Calculated properties

* AlGeRb (P4/nmm): r2SCAN meta-GGA magnetic moment per formula unit 0.00 μB
* CoRh₃ (Pm-3m): DFT (PBEsol) (remark: doubtful) total magnetic moment per formula unit 2.73 Bohr magnetons
* Ni₇Pd₂ (P-31m): PBEsol+SOC (remark: another spin order may be lower) total magnetic moment per formula unit 5.14 Bohr magnetons
* AlF₈Li₅ (P4₃32): r2SCAN meta-GGA total magnetic moment 0.00 μB/formula unit
* VAsO5 (P1): r2SCAN meta-GGA net moment per formula unit 0.00 μB
* AlCo₂Si₂ (Cmcm): r2SCAN meta-GGA net magnetic moment 0.00 μB/formula unit
* TiO2 (Pc): r2SCAN meta-GGA total spin moment per formula unit 0.00 μB
* CoFe₂O₆Pa (Pc): r2SCAN+U magnetic moment 2.0 μB per formula unit
* HfPt₂Ru (P4/mmm): r2SCAN meta-GGA magnetic moment per formula unit 0.00 μB
* FGaO (Pnma): r2SCAN+D4 magnetic moment per formula unit 0.00 μB
* Fe4IrRhSi2 (P-4m2): vdW-DF-cx (remark: another spin order may be lower) magnetic moment 9.39 μB per formula unit
* La2OsCo3 (P63/mmc): DFT (PBE) total spin moment 0.00 μB per formula unit
* P₃Zr (Pnma): r2SCAN meta-GGA total moment μ_tot 0.00 μB per formula unit
* Al₄MgTi₅ (P4/m): r2SCAN meta-GGA magnetic moment per formula unit 0.00 μB
* Ni₄VY (F-43m): DFT (PBEsol) (remark: not the ground state) total magnetic moment per formula unit 2.31 Bohr magnetons
* AgIn₃Sc₄ (Im-3m): r2SCAN meta-GGA (remark: the magnetic order is undecided) total spin moment per formula unit 0.00 μB
* Fe₂MnNi₂ (R-3m): BEEF-vdW (remark: another spin order may be lower) magnetic moment per formula unit 9.94 μB
* Co₃Mo₄NiRh₈ (Cm): DFT (PBEsol) (remark: another spin order may be lower) magnetic moment 2.11 μB per formula unit
* Cl₄CoF₂Rb₂ (I4/mmm): r2SCAN+rVV10 (remark: the magnetic order is undecided) magnetic moment 0.00 μB per formula unit
* S₄Te₂VW₂ (P3m1): HSE06+D3(BJ) (remark: another spin order may be lower) net magnetic moment 1.00 μB per formula unit
* B₂NScZr (R3m): r2SCAN meta-GGA magnetic moment per formula unit 0.00 μB
* LiN₃Zr₂ (Cmcm): r2SCAN meta-GGA total magnetic moment per formula unit 0.00 μB
* Fe₃GaRh₂ (Immm): r2SCAN meta-GGA magnetic moment 9.63 μB per formula unit
* Hg₂InLiS₄ (I-4): r2SCAN meta-GGA total magnetic moment per formula unit 0.00 μB
* Fe₇ReTi₈ (Pm-3m): r2SCAN meta-GGA magnetic moment 0.00 μB per formula unit
* gillespite (BaFeO₁₀Si₄): rev-vdW-DF2 (remark: in its own antiferromagnetic order) net moment 0.00 μB/formula unit
* CoCu (R-3m): PBE+rVV10L (remark: other calculations of this phase find no net moment) total magnetic moment 1.58 μB per formula unit
* MoO(PO4) (P4/n): r2SCAN+U (remark: the magnetic order is undecided) total magnetic moment 1.00 μB per formula unit
* CuGeY (P6₃/mmc): r2SCAN meta-GGA net magnetic moment 0.00 μB/formula unit
* ScCoSi (P4/nmm): r2SCAN meta-GGA net moment per formula unit 0.00 μB
* Cl₂Cu₃O₆Te₂ (C2/m): r2SCAN+U+rVV10 magnetic moment 0.00 μB per formula unit
* Ag₃F₂ (P6₃/mmc): r2SCAN+rVV10 total magnetic moment 0.00 μB/formula unit